formula & symmetry & theory & γ [mJ/(mol K²)] \\
\hline
SrPt2B2C & No. 139 & PBEsol with the coupling to phonons & 2.39 \\
ZrCoGeH & No. 129 & PBEsol with the coupling to phonons & 5.30 \\
La2AcTl & P4/mmm & PBEsol with the coupling to phonons & 39.19 \\
Tc2BeSi2 & I4/mmm & PBEsol with the coupling to phonons & 28.32 \\